C1 Nb2 (Pbcn, #60) by r2SCAN meta-GGA -> reflectivity at 450 nm 51 %, reflectivity at 550 nm 51 %, reflectivity at 633 nm 52 %, reflectivity at 650 nm 53 %
Al2 Ga1 Te3 (C2/m, #12), positive charge carriers (holes) by r²SCAN + spin-orbit coupling -> maximum power factor per unit relaxation time (PF/τ) at 300 K 7.2 ×10¹⁰ W/(m K² s), maximum power factor per unit relaxation time (PF/τ) at 600 K 16 ×10¹⁰ W/(m K² s), maximum power factor per unit relaxation time (PF/τ) at 900 K 25 ×10¹⁰ W/(m K² s)
F6 Mg1 O2 V2 (P1, #1) by r²SCAN+U and HSE06 -> maximum e_33 over all directions 0.78 C/m², effective d_33 along the optimum direction 8.5 pC/N, highest shear-mode piezoelectric charge coefficient 13.9 pC/N, unsigned hydrostatic piezo coefficient d_h 5.1 pC/N, highest longitudinal piezoelectric coefficient g 136 mV m/N, max. coupling kt² 9.7 %
Pd2 Rh1 (I4/mmm, #139) by r²SCAN + spin-orbit coupling -> hardness parameter κ 1.16, upper limit of the energy product 63 kJ/m³, spin magnetisation 0.56 T